Computed values

SnCu2 (space group P4/nmm, #129), Bi dopant on a Sn site, site fraction 1/8 by DFT (LDA) (remark: doubtful: it includes the strain energy of another functional's geometry) => substitution energy 0.47 eV
Ru2Si (space group Pnma), Ag substituting for Si, 1 in 8 by DFT (LDA) (remark: doubtful: it includes the strain energy of another functional's geometry) => substitution energy 4.19 eV